Compound, Symmetry, Method, Result
KBaSb2O6, Fm-3m, DFT (r2SCAN), unit cell volume (Z = 4) 555.2 Å³; volume per atom 13.88 Å³
Pb3Zn2S2Te3, Imm2, DFT (r2SCAN), volume of the unit cell (20 atoms) 679.6 Å³
Al2NP, R3m, rSCAN, "unit cell volume (hexagonal axes, Z = 3) 179.1 Å³; volume per atom 14.93 Å³"
Ti4MoNi3, Cmmm, DFT (r2SCAN), unit cell volume (32 atoms) 446.7 Å³; volume per atom 13.96 Å³
Mn2Ir2Ni5, C2/m, DFT (r2SCAN), conventional cell volume (18 atoms) 217.8 Å³
Hf4S5Te3, Pm, HSE06+D3(BJ), cell volume V 290.9 Å³; number of atoms in the cell 12
AsCl3, P2_12_12_1, HSE06+D3, unit cell volume 447.8 Å³; number of atoms in the cell 16
MnNi7As2Te2, I4/mmm, DFT (r2SCAN), cell volume V 367.2 Å³; number of atoms in the cell 24